{"compound": "Cs2BaSn2Te4", "space_group": "C2/m", "method": "MACE-MPA-0+D3(BJ) (machine-learned potential)", "unit-cell volume (18 atoms) [Å³]": 740.5}
{"compound": "BiSbTe₃", "space_group": "R3m, No. 160", "method": "PBE+D3(BJ)", "unit-cell volume (hexagonal axes, 15 atoms) [Å³]": 485.1}
{"compound": "Ta₃Nb₂Te₄", "space_group": "Cm, No. 8", "method": "PBEsol", "cell volume (18 atoms) [Å³]": 380.0, "volume per atom [Å³]": 21.11}
{"compound": "MoReTe4", "space_group": "Cm", "method": "PBE+D3(BJ)", "unit cell volume (Z = 2) [Å³]": 293.4}
{"compound": "SrRh₂O₄", "space_group": "Pnma, No. 62", "method": "r2SCAN", "volume of the unit cell (28 atoms) [Å³]": 321.4}
{"compound": "TaPdGe₂", "space_group": "P4/nmm, No. 129", "method": "PBEsol", "unit cell volume (8 atoms) [Å³]": 126.0, "volume per atom [Å³]": 15.75}
{"compound": "SbAlN₂", "space_group": "R-3m, No. 166", "method": "LDA", "conventional cell volume (hexagonal axes) [Å³]": 136.5, "number of formula units Z": 3}
{"compound": "Ta₃Ti₃Ir₂", "space_group": "R32, No. 155", "method": "r²SCAN+rVV10", "volume of the unit cell (hexagonal axes, 24 atoms) [Å³]": 385.4}
{"compound": "CuCoCl3I", "space_group": "P1", "method": "PBEsol", "remark": "doubtful", "volume of the unit cell (6 atoms) [Å³]": 162.2}
{"compound": "Ca₂PI", "space_group": "R-3m, No. 166", "method": "LDA", "unit cell volume (hexagonal axes, Z = 3) [Å³]": 333.1, "volume per atom [Å³]": 27.76}
{"compound": "Co₂O(SO₄)", "space_group": "I4₁/amd, No. 141", "method": "r²SCAN+rVV10", "volume of the unit cell [Å³]": 353.9, "number of formula units Z": 4}
{"compound": "LaPdO3", "space_group": "Pnma", "method": "r2SCAN", "unit cell volume [Å³]": 260.2, "number of formula units Z": 4, "volume per atom [Å³]": 13.01}